{"compound": "Ta4V2MnFe", "space_group": "P4/mmm", "method": "PBEsol+DMFT", "linear specific heat coefficient γ [mJ/(mol K²)]": 16.904}
{"compound": "ordered Hf0.8Zr0.2Co", "space_group": "P4/mmm", "system": "(110) slab, 4.4 Å film", "method": "PBEsol+DMFT", "linear specific heat coefficient γ [mJ/(mol K²)]": 4.380}
{"compound": "ordered Zr0.25Ti0.75N", "space_group": "Pmmm", "method": "PBEsol+DMFT", "linear specific heat coefficient γ [mJ/(mol K²)]": 2.150}
{"compound": "Ba2CrO4", "space_group": "I4/mmm", "method": "PBEsol+DMFT", "linear specific heat coefficient γ [mJ/(mol K²)]": 84.14}
{"compound": "CCo4P", "space_group": "Fddd", "method": "PBEsol+DMFT", "linear specific heat coefficient γ [mJ/(mol K²)]": 13.890}
{"compound": "CIrV2", "space_group": "R3m", "system": "(11-20) slab, 4.2 Å film", "method": "PBEsol+DMFT", "linear specific heat coefficient γ [mJ/(mol K²)]": 14.636}
{"compound": "MgScTi", "space_group": "P3m1", "system": "on the lattice of MgScZr", "method": "PBEsol+DMFT", "linear specific heat coefficient γ [mJ/(mol K²)]": 8.928}
{"compound": "MgNi3", "space_group": "P63/mmc", "system": "(0001) surface, 8.2 Å film", "method": "PBEsol+DMFT", "linear specific heat coefficient γ [mJ/(mol K²)]": 56.36}
{"compound": "Ba2CoNPt", "space_group": "P4/mmm", "system": "on the lattice of Ca2CoPtN", "method": "PBEsol+DMFT", "linear specific heat coefficient γ [mJ/(mol K²)]": 39.525}
{"compound": "CrO4Tm", "space_group": "I4_1/amd", "system": "(110) slab, 5.0 Å film", "method": "PBEsol+DMFT", "linear specific heat coefficient γ [mJ/(mol K²)]": 35.334}
{"compound": "MoMn2AlB4", "space_group": "Pmmm", "method": "PBEsol+DMFT", "linear specific heat coefficient γ [mJ/(mol K²)]": 54.656}
{"compound": "Li7Ni2", "space_group": "P-31m", "method": "PBEsol+DMFT", "linear specific heat coefficient γ [mJ/(mol K²)]": 17.766}
{"compound": "B19 MoRh", "method": "PBEsol+DMFT", "linear specific heat coefficient γ [mJ/(mol K²)]": 3.944}
{"compound": "Nb2NiSi2", "space_group": "Immm", "method": "PBEsol+DMFT", "linear specific heat coefficient γ [mJ/(mol K²)]": 3.370}
{"compound": "Al3CuRu2", "space_group": "P3m1", "method": "PBEsol+DMFT", "linear specific heat coefficient γ [mJ/(mol K²)]": 9.114}
{"compound": "IrRh", "space_group": "R-3m", "method": "PBEsol+DMFT", "linear specific heat coefficient γ [mJ/(mol K²)]": 6.218}
{"compound": "NbW4", "space_group": "P-1", "method": "PBEsol+DMFT", "linear specific heat coefficient γ [mJ/(mol K²)]": 4.450}
{"compound": "Ga3V2", "space_group": "P-1", "method": "PBEsol+DMFT", "linear specific heat coefficient γ [mJ/(mol K²)]": 6.080}
{"compound": "MoS5Se3Sn3", "space_group": "Cm", "method": "PBEsol+DMFT", "linear specific heat coefficient γ [mJ/(mol K²)]": 28.34}
{"compound": "AsCuPd", "space_group": "F-43m", "method": "PBEsol+DMFT", "linear specific heat coefficient γ [mJ/(mol K²)]": 3.627}
{"compound": "1T-S2V", "system": "-0.5% biaxial strain in the (10-10) plane", "method": "PBEsol+DMFT", "linear specific heat coefficient γ [mJ/(mol K²)]": 7.359}
{"compound": "Au2PtTi", "space_group": "Cmcm", "method": "PBEsol+DMFT", "linear specific heat coefficient γ [mJ/(mol K²)]": 8.692}
{"compound": "HfSe2Te2V", "space_group": "P2/m", "method": "PBEsol+DMFT", "linear specific heat coefficient γ [mJ/(mol K²)]": 40.176}
{"compound": "1T-PdSe2", "system": "+0.75% shear strain between [0001] and [1-100]", "method": "PBEsol+DMFT", "linear specific heat coefficient γ [mJ/(mol K²)]": 3.123}
{"compound": "O2SbTi3", "space_group": "P-3m1", "method": "PBEsol+DMFT", "linear specific heat coefficient γ [mJ/(mol K²)]": 18.522}
{"compound": "Ruddlesden–Popper O7Sr3V2", "space_group": "I4/mmm", "system": "at 1.5 GPa", "method": "PBEsol+DMFT", "linear specific heat coefficient γ [mJ/(mol K²)]": 17.95}
{"compound": "Pd3Si", "space_group": "Pm-3m", "method": "PBEsol+DMFT", "linear specific heat coefficient γ [mJ/(mol K²)]": 1.592}
{"compound": "Ag2CoPt3Sc2", "space_group": "Fmmm", "method": "PBEsol+DMFT", "linear specific heat coefficient γ [mJ/(mol K²)]": 30.480}
{"compound": "CuRuScSn", "space_group": "F-43m", "system": "on the lattice of ScCoCuSn", "method": "PBEsol+DMFT", "linear specific heat coefficient γ [mJ/(mol K²)]": 6.968}
{"compound": "Ni4Rh", "space_group": "I4/mmm", "system": "+2% biaxial strain in the (001) plane", "method": "PBEsol+DMFT", "linear specific heat coefficient γ [mJ/(mol K²)]": 56.55}
{"compound": "NiPd6", "space_group": "C2/m", "method": "PBEsol+DMFT", "linear specific heat coefficient γ [mJ/(mol K²)]": 42.546}
{"compound": "Al2Pd3Sn3", "space_group": "R-3m", "method": "PBEsol+DMFT", "linear specific heat coefficient γ [mJ/(mol K²)]": 6.680}